When C14H15N3S [P-1] is calculated with r2SCAN+rVV10 shifted to the HSE06 gap, the long-wavelength index of refraction is 1.86, the electronic contribution to the dielectric constant is 3.47, the refractive index at a wavelength of 589 nm is 1.94, the birefringence in the long-wavelength limit is 0.307, the birefringence at a wavelength of 589 nm is 0.369 and the Abbe number is 14.

When Ge1 Mg2 Se4 [I-42m] is calculated with r2SCAN+rVV10 shifted to the HSE06 gap, the long-wavelength index of refraction is 2.28, the electronic contribution to the dielectric constant is 5.19, the refractive index at a wavelength of 589 nm is 2.41, the birefringence in the long-wavelength limit is 0.063, the birefringence at a wavelength of 589 nm is 0.062 and the Abbe number is 12.

We ran r2SCAN shifted to the HSE06 gap on the barium strontium lead fluoride BaSr2PbF8 [I4/mmm] and found that its long-wavelength index of refraction is 1.57, its electronic contribution to the dielectric constant is 2.46, its refractive index at a wavelength of 589 nm is 1.58, its birefringence in the long-wavelength limit is 0.003, its birefringence at a wavelength of 589 nm is 0.002 and its Abbe number is 59.

When the sodium thallium iodide Na3Tl2I5 [R-3m] is calculated with r2SCAN shifted to the HSE06 gap with spin–orbit coupling, the long-wavelength index of refraction is 2.11, the electronic contribution to the dielectric constant is 4.46, the refractive index at a wavelength of 589 nm is 2.23, the birefringence in the long-wavelength limit is 0.071, the birefringence at a wavelength of 589 nm is 0.091 and the Abbe number is 12.

We ran r2SCAN shifted to the HSE06 gap on O11 Pr2 Te4 [C2/c] and found that its long-wavelength index of refraction is 2.05, its electronic contribution to the dielectric constant is 4.21, its refractive index at a wavelength of 589 nm is 2.11, its birefringence in the long-wavelength limit is 0.216, its birefringence at a wavelength of 589 nm is 0.242 and its Abbe number is 27.

We ran r2SCAN shifted to the HSE06 gap on Ag3 F7 Ge1 [Cm] and found that its long-wavelength index of refraction is 1.67, its electronic contribution to the dielectric constant is 2.78, its refractive index at a wavelength of 589 nm is 1.70, its birefringence in the long-wavelength limit is 0.090, its birefringence at a wavelength of 589 nm is 0.111 and its Abbe number is 22.

We ran r2SCAN shifted to the HSE06 gap on the neodymium promethium aluminum oxide NdPmAl2O6 [Imm2] and found that its long-wavelength index of refraction is 1.98, its electronic contribution to the dielectric constant is 3.94, its refractive index at a wavelength of 589 nm is 2.01, its birefringence in the long-wavelength limit is 0.043, its birefringence at a wavelength of 589 nm is 0.046 and its Abbe number is 51.

We ran r2SCAN+rVV10 shifted to the HSE06 gap on C11H9ClCuN9 [P2_1/m] and found that its long-wavelength index of refraction is 3.12, its electronic contribution to the dielectric constant is 9.72, its refractive index at a wavelength of 589 nm is 2.07, its birefringence in the long-wavelength limit is 2.610, its birefringence at a wavelength of 589 nm is 0.804 and its absorption threshold for vertical transitions at α = 1 μm⁻¹ is 0.42 eV.

We ran r2SCAN shifted to the HSE06 gap on Cl1 Cu1 Nb1 O3 [P-1] and found that its long-wavelength index of refraction is 2.10, its electronic contribution to the dielectric constant is 4.39, its refractive index at a wavelength of 589 nm is 2.17, its birefringence in the long-wavelength limit is 0.201, its birefringence at a wavelength of 589 nm is 0.216 and its Abbe number is 17.

When the cesium potassium zirconium fluoride Cs2KZrF6 [R-3] is calculated with r2SCAN shifted to the HSE06 gap, the long-wavelength index of refraction is 1.57, the electronic contribution to the dielectric constant is 2.48, the refractive index at a wavelength of 589 nm is 1.62, the birefringence in the long-wavelength limit is 0.127, the birefringence at a wavelength of 589 nm is 0.246 and the absorption threshold for vertical transitions at α = 1 μm⁻¹ is 2.05 eV.

When As2 Cs2 S6 Sn1 [P-3m1] is calculated with r2SCAN+rVV10 shifted to the HSE06 gap, the long-wavelength index of refraction is 2.37, the electronic contribution to the dielectric constant is 5.63, the refractive index at a wavelength of 589 nm is 2.75, the birefringence in the long-wavelength limit is 0.307, the birefringence at a wavelength of 589 nm is 0.685 and the absorption threshold for vertical transitions at α = 1 μm⁻¹ is 2.09 eV.

When the cerium zinc fluoride CeZnF6 [R-3] is calculated with r2SCAN shifted to the HSE06 gap, the long-wavelength index of refraction is 1.56, the electronic contribution to the dielectric constant is 2.44, the refractive index at a wavelength of 589 nm is 1.59, the birefringence in the long-wavelength limit is 0.013, the birefringence at a wavelength of 589 nm is 0.015 and the Abbe number is 31.

We ran r2SCAN+rVV10 shifted to the HSE06 gap on C7H5FeNO5 [P21/c] and found that its long-wavelength index of refraction is 2.14, its electronic contribution to the dielectric constant is 4.60, its refractive index at a wavelength of 589 nm is 1.22, its birefringence in the long-wavelength limit is 0.772, its birefringence at a wavelength of 589 nm is 0.780 and its absorption threshold for vertical transitions at α = 1 μm⁻¹ is 1.54 eV.

We ran r2SCAN+rVV10 shifted to the HSE06 gap on the francium rubidium bromide Fr2RbBr3 [P-3m1] and found that its long-wavelength index of refraction is 1.64, its electronic contribution to the dielectric constant is 2.69, its refractive index at a wavelength of 589 nm is 1.67, its birefringence in the long-wavelength limit is 0.003, its birefringence at a wavelength of 589 nm is 0.004 and its Abbe number is 37.

When thallium iodide (TlI) [Cmcm] is calculated with r2SCAN shifted to the HSE06 gap with spin–orbit coupling, the long-wavelength index of refraction is 2.64, the electronic contribution to the dielectric constant is 6.94, the refractive index at a wavelength of 589 nm is 3.02, the birefringence in the long-wavelength limit is 0.110, the birefringence at a wavelength of 589 nm is 0.184 and the absorption threshold for vertical transitions at α = 1 μm⁻¹ is 2.29 eV. Experiment gives it a refractive index of 2.72 (at 650 nm, 298 K) and an electronic permittivity of 7.7 (square of refractive index, labelled sodium D line).

When the magnesium platinum scandium oxide MgPtSc2O6 [R-3] is calculated with r2SCAN shifted to the HSE06 gap, the long-wavelength index of refraction is 2.13, the electronic contribution to the dielectric constant is 4.55, the refractive index at a wavelength of 589 nm is 2.19, the birefringence in the long-wavelength limit is 0.052, the birefringence at a wavelength of 589 nm is 0.066 and the Abbe number is 26.

We ran r2SCAN+rVV10 shifted to the HSE06 gap on C12H16Cl2CuN4O8 [P-1] and found that its long-wavelength index of refraction is 1.69, its electronic contribution to the dielectric constant is 2.84, its refractive index at a wavelength of 589 nm is 1.71, its birefringence in the long-wavelength limit is 0.217, its birefringence at a wavelength of 589 nm is 0.235 and its Abbe number is 42.

When the potassium protactinium fluoride K3PaF7 [Cm] is calculated with r2SCAN shifted to the HSE06 gap, the long-wavelength index of refraction is 1.43, the electronic contribution to the dielectric constant is 2.04, the refractive index at a wavelength of 589 nm is 1.44, the birefringence in the long-wavelength limit is 0.006, the birefringence at a wavelength of 589 nm is 0.006 and the Abbe number is 51.

When Ac1 Ge1 O5 Y1 [C2/c] is calculated with r2SCAN shifted to the HSE06 gap, the long-wavelength index of refraction is 1.84, the electronic contribution to the dielectric constant is 3.40, the refractive index at a wavelength of 589 nm is 1.87, the birefringence in the long-wavelength limit is 0.075, the birefringence at a wavelength of 589 nm is 0.079 and the Abbe number is 48.

We ran r2SCAN+rVV10 shifted to the HSE06 gap on the rubidium cerium scandium sulfide Rb4Ce3ScS8 [R-3m] and found that its long-wavelength index of refraction is 2.03, its electronic contribution to the dielectric constant is 4.11, its refractive index at a wavelength of 589 nm is 2.09, its birefringence in the long-wavelength limit is 0.099, its birefringence at a wavelength of 589 nm is 0.120 and its Abbe number is 20.

We ran r2SCAN shifted to the HSE06 gap on C4 Na2 O8 Sn1 [C2/c] and found that its long-wavelength index of refraction is 1.71, its electronic contribution to the dielectric constant is 2.94, its refractive index at a wavelength of 589 nm is 1.75, its birefringence in the long-wavelength limit is 0.126, its birefringence at a wavelength of 589 nm is 0.133 and its Abbe number is 30.

When the barium plutonium technetium oxide Ba2PuTcO6 [Fm-3m] is calculated with r2SCAN shifted to the HSE06 gap, the long-wavelength index of refraction is 2.26, the electronic contribution to the dielectric constant is 5.12, the refractive index at a wavelength of 589 nm is 2.38, the Abbe number is 10, the absorption threshold for vertical transitions at α = 1 μm⁻¹ is 2.76 eV and the calculated absorption edge offset above E_g is 0.05 eV.

When the barium lanthanum bromide BaLaBr5 [C2/c] is calculated with r2SCAN+rVV10 shifted to the HSE06 gap, the long-wavelength index of refraction is 1.97, the electronic contribution to the dielectric constant is 3.87, the refractive index at a wavelength of 589 nm is 2.01, the birefringence in the long-wavelength limit is 0.051, the birefringence at a wavelength of 589 nm is 0.055 and the Abbe number is 28.

When the indium protactinium chloride In2PaCl6 [P2_1/c] is calculated with r2SCAN+rVV10 shifted to the HSE06 gap, the long-wavelength index of refraction is 1.89, the electronic contribution to the dielectric constant is 3.55, the refractive index at a wavelength of 589 nm is 1.93, the birefringence in the long-wavelength limit is 0.010, the birefringence at a wavelength of 589 nm is 0.011 and the Abbe number is 29.